compound & space group & case & observed & method & remark & result \\
\hline
Zr2SbS & R3m & in the unit cell of Ti2SbS & - & DFT (r2SCAN) & - & D(E) averaged from about 0.2 eV below to about 0.2 eV above E_F 0.455 states/eV per atom; ⟨v_F⟩ 6.157 10⁵ m/s; intraband plasma frequency ω_p (isotropic average) 5.371 eV; Drude plasma frequency for light polarized in the basal plane 5.319 eV; Drude plasma frequency for light polarized along c 5.473 eV; direction-averaged ρλ 11.52 10⁻¹⁶ Ω m² \\
Ti3Mo2Si2C7 & R3m & -2.25% biaxial strain in the (0001) plane & - & DFT-PBEsol & - & minimum optical phonon frequency ω_min at the Γ point (imaginary modes negative) -38.04 cm⁻¹ \\
YbCu4In & F-43m & - & - & DFT (r2SCAN) & - & ε_2^inter(0.5 eV) 57; ε_2^inter(0.75 eV) 41; ε_2^inter(1 eV) 22; ε_2^inter(1.25 eV) 23; ε_2^inter(1.5 eV) 24; ε_2^inter(2 eV) 40 \\
Zn4CrMg & F-43m & - & - & DFT (r2SCAN) & - & magnetization 0.52 T; spin polarization at the Fermi level -51 % \\
Ni3Pb4 & R-3m & - & - & MACE-MPA-0 (machine-learned potential) & without LO-TO splitting & highest Γ-point phonon frequency 167 cm⁻¹ \\
Pd3TiSi5 & Imm2 & - & - & DFT (r2SCAN) & - & D(E) averaged from about 0.2 eV below to about 0.2 eV above E_F 0.343 states/eV per atom \\
C54 titanium digermanide & Fddd & under biaxial strain of +0.5% in the (001) plane & - & hybrid DFT (HSE06) & without LO-TO splitting & highest Γ-point phonon frequency 322 cm⁻¹ \\
C9H9NO2 & P-1 & - & - & r2SCAN+rVV10 & - & N 2p PDOS per atom integrated over occupied states 3.6; centre of gravity of the occupied N 2p states with respect to the top of the valence band -4.99 eV \\
amorphous Ge0.29Sn0.27In0.23Zn0.21Ox & - & - & - & r2SCAN+rVV10 & a learned potential made the glass & material density 5.871 g/cc; Young's modulus 99.725 GPa; mean coordination of the cations 5.089; mean bond length ⟨d⟩ 2.010 angstrom; energy of formation -1.728 eV atom⁻¹ \\
MnBaKCl5 & C2/c & - & - & r2SCAN+U+rVV10 & - & conduction-band effective mass 0.48 m_0 \\
cubic BP (111)B/hexagonal LiO (0001) & - & - & - & r2SCAN+rVV10 with HSE06 band edges & - & VBO (BP − LiO) 0.44 eV; CBO (BP − LiO) -1.97 eV \\
UIn2Br2Cl4 & C2/m & - & - & r2SCAN+U & - & electron effective mass along b 17 m_0; electron effective mass m_e* at 23° from the (001) normal 31 m_0 \\
CdAg2SiTe2Se2 & C2 & - & - & r2SCAN+rVV10 and r2SCAN & - & C46 -0.8 GPa \\
AlMnCr & I4mm & - & - & WC & - & D(E) averaged from about 0.2 eV below to about 0.2 eV above E_F 0.516 states/eV per atom; ⟨v_F⟩ 3.247 10⁵ m/s \\
K3Ac2NpSe6 & C2/m & - & - & r2SCAN+rVV10 & - & average volume per atom 32.8 Å^3/atom \\
Al9Ni3Sc & R32 & - & - & DFT (r2SCAN) & - & compression modulus 117 GPa \\
HfZr2InC & P4/mmm & - & - & DFT (r2SCAN) & - & Re(ε) at 633 nm 15; dielectric loss factor ε″ at 633 nm wavelength 14 \\
Tc2RaO8 & C2/m & - & - & r2SCAN shifted to the HSE06 gap & - & index of refraction along b at a wavelength of 589 nm 2.04; n(589 nm) at 10° from the a axis 2.07; principal refractive index at 589 nm (axis nearly normal to the ab plane) 2.09 \\
Ga2Ag2Sr & P4/nmm & - & - & DFT (r2SCAN) & - & principal EFG component V_zz at the Sr site 1.22 ×10²¹ V/m²; asymmetry parameter of the electric field gradient at Sr 0.00; Sr NQCC (absolute value) 8.99 MHz; highest Sr NQR frequency 1.50 MHz \\
Sn2LiSeS3 & R-3m & - & - & DFT (r2SCAN) & - & resistivity × MFP, worst axis 37.4 ×10⁻¹⁶ Ω m² \\
yttrium sulfofluoride & P-6m2 & - & YSF (hexagonal β, P63/mmc): density = 3.97 g/cm³ (X-ray density) & DFT (r2SCAN) & - & D_calc 4.59 g/cc; formation energy ΔE_cp relative to the most competing phases 56 meV atom⁻¹; cohesive energy of the solid 5.94 eV atom⁻¹ \\
infinite-layer CuCaO2 & - & - & - & DFT (r2SCAN) & - & principal EFG component V_zz at the Ca site -1.18 ×10²¹ V/m²; asymmetry parameter of the electric field gradient at Ca 0.00; Ca NQCC (absolute value) 1.16 MHz; highest Ca NQR frequency 0.249 MHz; principal EFG component V_zz at the Cu site -0.42 ×10²¹ V/m²; asymmetry parameter of the electric field gradient at Cu 0.00 \\
SnIn3Au4 & I4/mmm & - & - & DFT (r2SCAN) & - & 400–700 nm absorption cross section per volume of a sphere in water in the small-particle limit 6.6 μm²/μm³; 700–1350 nm absorption cross section per volume of a sphere in water in the small-particle limit 2.1 μm²/μm³ \\
Rb2Mg3Te4 & Pm & - & - & r2SCAN+rVV10 & - & static dielectric constant ε_0 8.7 \\
SnP2Se3S3 & R3 & - & - & r2SCAN+rVV10 & - & dE_g/dP 33.1 meV/GPa; calculated volumetric deformation potential of the energy gap -0.66 eV; calculated direct band gap deformation potential ∂E_g,dir/∂ln V 0.14 eV; B 20.0 GPa \\
Na2Ce2TiSiO6(CO3)2 & P-1 & - & - & r2SCAN+U shifted to the HSE06 gap & - & static index of refraction (electronic only) 1.78; electronic part of the relative permittivity (ε_el) 3.17; index of refraction n for 589 nm light 1.81; long-wavelength birefringence 0.081; 589 nm birefringence 0.087; V_d 41 \\
Au15Ag2Ca2 & R-3m & - & - & DFT (r2SCAN) & - & average Bader volume of Ca 14.8 Å³; average Bader volume of Ag 18.1 Å³; average Bader volume of Au 20.4 Å³ \\
NpCu3Br8 & R-3m & - & - & r2SCAN+rVV10 & - & net spin moment 0.17 μ_B/atom \\
Ba2MgP2 & Cmc21 & - & - & r2SCAN+rVV10 & - & G 25.2 GPa; Young's modulus 63.1 GPa; negative ratio of transverse to axial strain 0.25; D_calc 3.97 g/cc; B 41.8 GPa; universal anisotropic index 0.36 \\
MnGeTeO6 & P312 & - & - & r2SCAN+U & - & ΔE_f -1.67 eV atom⁻¹ \\
SnTeH2 & R-3m & - & - & rev-vdW-DF2 & - & minimum optical phonon frequency ω_min at the Γ point (imaginary modes negative) -413.7 cm⁻¹ \\
sodium lanthanum double sulfate & P-1 & positive charge carriers (holes) & - & r2SCAN with spin–orbit coupling & The holes are so heavy that they may hop rather than move in bands, which the calculation assumes & Seebeck coefficient α for a doping density of 1e+18/cm³ at 600 K 771 μV/K; Seebeck coefficient α for a doping density of 1e+19/cm³ at 600 K 573 μV/K; Seebeck coefficient α for a doping density of 1e+20/cm³ at 600 K 374 μV/K; Seebeck coefficient α for a doping density of 1e+21/cm³ at 600 K 172 μV/K \\